Computed values

Compound  Space group  Method  States at Fermi level with spin-orbit coupling [per eV per atom]  Cohesive energy with spin-orbit coupling [eV/atom]
hexagonal B4Ir5  P63/mmc  r2SCAN meta-GGA  0.36  6.49